According to RPBE, a (20-1) slab of Y3RhGa3 (C2/m) (remark: on (20−1), next to Ga and Y) has a barrier to splitting adsorbed N2 in RPBE of 0.89 eV, a barrier to splitting gaseous N2 in RPBE of 0.20 eV, an energy of N2's fragments side by side in RPBE of -2.14 eV and a transition-state energy for splitting N2 in RPBE of 0.204 eV.